Simulation summary

| Crystal | Space group | System | Functional | Ead of H using r²SCAN [eV] |
|---|---|---|---|---|
| Ni7CuGeSi3 | Pm | slab: large | r²SCAN | -0.50 |